Simulation summary

crystal; space group; theory; temperature from which it is stable by SCPH in a potential corrected to r2SCAN [K]; static frequency of the softest mode that doubles the cell at 300 K by SCPH in a potential corrected to r2SCAN [cm⁻¹]; static frequency of the lowest optical mode at Γ at 300 K by SCPH in a potential corrected to r2SCAN [cm⁻¹]; static frequency of the lowest optical mode at Γ, if it's polar, at 300 K by SCPH in a potential corrected to r2SCAN [cm⁻¹]; lowest static frequency in the superlattice at 300 K by SCPH in a potential corrected to r2SCAN [cm⁻¹]; vibrational entropy at 300 K by SCPH in a potential corrected to r2SCAN [J/(mol K)]
BaCu3InS4; Ama2; self-consistent phonons (a learned potential corrected by r²SCAN, on DFT's structure as the potential relaxed it when warm); 0.0; 22; 30; 30; 22; 326.7